Calculated properties

Q: What does r²SCAN give for rhombohedral dibismuth tritelluride?
A: The highest Γ phonon frequency (with NAC) is 144 1/cm.

Task: estimate the r2SCAN+D4 result for PtSe2 (platinum(IV) selenide) in P-3m1 (remark: the same as without the splitting, since it is a metal in r²SCAN+D4).
Answer: highest Γ phonon frequency (with NAC) 229 1/cm

Task: estimate the BLYP result for indium(II) telluride-II (remark: the same as without the splitting, since it is a metal in BLYP).
Answer: highest Γ phonon frequency (with NAC) 51.6 1/cm

As measured, AlN (P63mc) has a zone-centre LO phonon of 910 cm⁻¹ (wurtzite, polar optical phonon).
Q: What does RPBE give for 2H-aluminium nitride?
A: The highest Γ phonon frequency (with NAC) is 869 1/cm.